Computed values

barium calcium tungstate [I4/m], at 300 kelvin by r²SCAN -> lattice thermal conductivity within one 100 nm grain (a) 1.4 W/(m K), lattice thermal conductivity within one 100 nm grain (b) 1.4 W/(m K), lattice thermal conductivity within one 100 nm grain (c) 1.4 W/(m K)
Ca5Pd2Ge [Fmmm] by r²SCAN+rVV10 -> density of states within about 0.4 eV of the Fermi level 0.497 states/eV per atom
WMo3Te4S4 [P-6m2] by r²SCAN+rVV10 -> shear modulus 33.4 GPa, Young's modulus 81.9 GPa, Poisson ratio 0.23, density 7.14 g/cm³, hydrostatic bulk modulus 38.7 GPa, universal anisotropy index 3.1
SrRhPdSi2 [I-4m2] by r²SCAN -> unscreened plasma energy of free electrons 4.55 eV, least unscreened plasma energy over polarisations 4.38 eV, lowest plasmon 15.41 eV, plasmonic quality −ε1/ε2 at 633 nm 0.44, sunlight absorbed by an opaque piece 41 %, daylight through a 10 nm film 43 %